Computed values

At the r2SCAN+rVV10 level, triclinic KP15 [#2] shows a mean atoms-in-molecules (AIM) charge on K of 0.81 e and a mean atoms-in-molecules (AIM) charge on P of -0.05 e.